- HgPb3(110) surface (P4/mmm): r2SCAN surface energy 0.3 J/m2
- Zr6ON(0001) surface (R-3): r2SCAN surface energy 1.9 J/m2
- Ca5MoN5(011) surface (Pbcm), N-terminated, with CaN, Ca, Ca (out of Ca2N) and CaMo beneath: r2SCAN surface energy 1.1 J/m2
- ordered Rb0.5Li0.5Br(001) surface (Cmcm), terminated by half a layer of Br, with RbLiBr beneath: r²SCAN+rVV10 surface energy 0.3 J/m2